ordered MoTe0.5S1.5 (P3m1, No. 156) by r2SCAN meta-GGA → hole Fröhlich polaron binding energy 2 meV, Fröhlich polaron binding energy E_p (electron) 2 meV
Zn2GeSiP4 (I-4, No. 82) by r2SCAN meta-GGA → hole Fröhlich polaron binding energy 8 meV, Fröhlich polaron binding energy E_p (electron) 9 meV